Computed values

hafnium zirconium oxide HfZrO (P2/m, monoclinic) by GGA-PBEsol → cell volume V (6 atoms) 91.19 Å³